Simulation summary

- MgInAlO4 [R3m]: PET-OMat-S (machine-learned potential) elastic stiffness c44 70.33 GPa, Poisson's ratio (Voigt–Reuss–Hill average) 0.309, polycrystalline longitudinal sound velocity 7.177 km s⁻¹, polycrystalline shear wave velocity 3.770 km s⁻¹, Θ_D (elastic) 555.6 K
- TiHfCP [#156]: PET-MAD-S 1.6 (machine-learned potential) elastic stiffness c44 85.12 GPa, Poisson's ratio (Voigt–Reuss–Hill average) 0.280, polycrystalline longitudinal sound velocity 5.910 km s⁻¹, polycrystalline shear wave velocity 3.269 km s⁻¹, Θ_D (elastic) 451.2 K
- In2GaPAs2 [#119]: PBEsol elastic stiffness c44 42.50 GPa, Poisson's ratio (Voigt–Reuss–Hill average) 0.279, Vickers hardness (empirical model) 4.896 GPa, polycrystalline longitudinal sound velocity 4.497 km s⁻¹, polycrystalline shear wave velocity 2.488 km s⁻¹, Θ_D (elastic) 280.9 K
- BaAgTeF [P4/nmm]: PET-OMAD-S (machine-learned potential) elastic stiffness c44 15.47 GPa, Poisson's ratio (Voigt–Reuss–Hill average) 0.343, polycrystalline longitudinal sound velocity 3.109 km s⁻¹, polycrystalline shear wave velocity 1.520 km s⁻¹, Θ_D (elastic) 176.2 K
- BaAlSiH [#156]: PET-OMAD-S (machine-learned potential) elastic stiffness c44 41.22 GPa, Poisson's ratio (Voigt–Reuss–Hill average) 0.200, polycrystalline longitudinal sound velocity 4.998 km s⁻¹, polycrystalline shear wave velocity 3.059 km s⁻¹, Θ_D (elastic) 368.3 K
- B2 ZrRu: PBE elastic stiffness c44 63.34 GPa, Poisson's ratio (Voigt–Reuss–Hill average) 0.313, polycrystalline longitudinal sound velocity 5.649 km s⁻¹, polycrystalline shear wave velocity 2.949 km s⁻¹, Θ_D (elastic) 378.7 K
- NaCl-type ZrP: PBEsol elastic stiffness c44 47.28 GPa, Poisson's ratio (Voigt–Reuss–Hill average) 0.271, polycrystalline longitudinal sound velocity 6.704 km s⁻¹, polycrystalline shear wave velocity 3.760 km s⁻¹, Θ_D (elastic) 475.9 K
- RuCoSi2 [P4/mmm]: PET-OMat-S (machine-learned potential) elastic stiffness c44 87.89 GPa, Poisson's ratio (Voigt–Reuss–Hill average) 0.319, polycrystalline longitudinal sound velocity 6.729 km s⁻¹, polycrystalline shear wave velocity 3.472 km s⁻¹, Θ_D (elastic) 508.8 K
- CuAu-type NbIr: PET-OMAD-S (machine-learned potential) elastic stiffness c44 119.6 GPa, Poisson's ratio (Voigt–Reuss–Hill average) 0.337, polycrystalline longitudinal sound velocity 4.975 km s⁻¹, polycrystalline shear wave velocity 2.468 km s⁻¹, Θ_D (elastic) 330.3 K
- Ti2PtAl [#156]: EAM (force field) (remark: doubtful: it relaxed to a cell whose proportions differ from the given one's by over 8%) elastic stiffness c44 25.61 GPa, Poisson's ratio (Voigt–Reuss–Hill average) 0.371, polycrystalline longitudinal sound velocity 4.643 km s⁻¹, polycrystalline shear wave velocity 2.102 km s⁻¹, Θ_D (elastic) 276.5 K
- TiC [#225], on the lattice of ZrC: PBEsol elastic stiffness c44 128.3 GPa, intraband plasma frequency ω_p (isotropic average) 3.240 eV, direction-averaged resistivity scaling figure of merit (ρ_0λ) 25.89 10⁻¹⁶ Ω m², Poisson's ratio (Voigt–Reuss–Hill average) 0.112, polycrystalline longitudinal sound velocity 6.867 km s⁻¹, polycrystalline shear wave velocity 4.541 km s⁻¹ [expt.: unstrained TiC (phase not stated): Poisson's ratio 0.19 (near-stoichiometric)]
- zinc-blende GaP [#216]: PBEsol elastic stiffness c44 67.36 GPa, Poisson's ratio (Voigt–Reuss–Hill average) 0.242, Vickers hardness (empirical model) 8.008 GPa, polycrystalline longitudinal sound velocity 6.119 km s⁻¹, polycrystalline shear wave velocity 3.571 km s⁻¹, Θ_D (elastic) 433.6 K [expt.: C44 70.47 GPa (zincblende, single crystal, 300 K, n-type, 1-8e16 cm-3), Poisson's ratio 0.31 (single crystal), Knoop hardness 9.5 GPa, longitudinal speed of sound 6.32 km/s (298 K), transverse speed of sound 3.75 km/s, Debye temperature 456 K (zincblende)]